Formula	Symmetry	System	Theory	Result
Cs3RbCl4	Cmmm	-	r2SCAN+rVV10	one-dimensional rms displacement of Cs atoms at 0 K 0.053 Å; one-dimensional rms displacement of Rb atoms at 0 K 0.058 Å; one-dimensional rms displacement of Cl atoms at 0 K 0.071 Å
Cu2CdGeTeS3	Cm	temperature: 300, mass of: Cd, mass: 65.4	Boltzmann equation in r2SCAN, with Cd's mass set to 65.4	share of κ_lat due to interband phonon tunnelling at 300 K (r2SCAN, Boltzmann equation, mass substitution on one element) 2.89 %; r2SCAN BTE 4ph share of heat-carrying phonon scattering at T = 300 K with mass substitution on one element 14.9 %; mean free path Λ50 at which the normalized cumulative κ_lat reaches 0.5 (r²SCAN BTE, one element's mass modified, T = 300 K) 115.2 nm; r2SCAN phonon thermal conductivity in the a direction at 300 K from Boltzmann transport theory with one element's mass artificially altered 4.07 W/m-K; b-axis lattice thermal conductivity at 300 K (BTE, r2SCAN) with the atomic mass of one element changed 4.03 W/m-K; κL along c at 300 K (r2SCAN BTE, mass of one atomic species changed) 3.82 W/m-K
MnFe2(2 1 0)	Fd-3m	-	r²SCAN	vacuum work function 3.9 eV
Mg5Rh6Cu	Immm	-	GGA-PBEsol	E_form -0.3 eV atom⁻¹
La2NiSi	Amm2	-	r²SCAN	ħω_p (intraband, unscreened) 2.18 eV; minimum unscreened plasma energy over polarizations 1.87 eV; lowest plasmon energy 12.56 eV; absorptance averaged over the solar spectrum in the opaque limit 44 %; T_lum (film thickness 10 nm) 22 %; bandwidth of hyperbolic dispersion 0.00 eV
MnP4O12	P21	-	HSE	computed energy gap 2.7 eV
Hf3SnO8	C2/c	O monovacancy	the study of a defect (r2SCAN, against HSE06's band edges)	ΔEf of the defect at midgap under optimal growth conditions for its formation 1.95 eV
Na2WO4	Fd-3m	-	r²SCAN	F_vib including zero-point energy at 50 K 64 meV atom⁻¹; F_vib including zero-point energy at 100 K 62 meV atom⁻¹; F_vib including zero-point energy at 200 K 50 meV atom⁻¹; F_vib including zero-point energy at 298 K 31 meV atom⁻¹; F_vib including zero-point energy at 600 K -66 meV atom⁻¹; F_vib including zero-point energy at 1000 K -249 meV atom⁻¹